Simulation summary

M'-type lutetium tantalate was studied in r2SCAN meta-GGA, where its bulk modulus B equals 134 GPa.